1. monoclinic Cd1 Pb2 S2 Se2 Sn1 in Pm: r2SCAN meta-GGA cell volume V 619.2 Å³, number of formula units Z 3, volume per atom 25.80 Å³